TM gives ZrKO₃ (C2/m, No. 12) a volume of the unit cell (20 atoms) of 289.5 Å³.
DFT (r2SCAN) predicts that Ti₆Hg₃N₄ (P6₃/mmc, No. 194) has a volume of the unit cell of 345.3 Å³, a number of atoms in the cell of 26 and a volume per atom of 13.28 Å³.
MACE-MPA-0 (machine-learned potential) predicts that WCr4Mo2 (R-3m) has a unit-cell volume (hexagonal axes) of 286.6 Å³, a number of formula units Z of 3 and a volume per atom of 13.65 Å³.
hybrid DFT (HSE06) predicts that GaAgSc (Cmcm, No. 63) has a unit cell volume (12 atoms) of 223.9 Å³.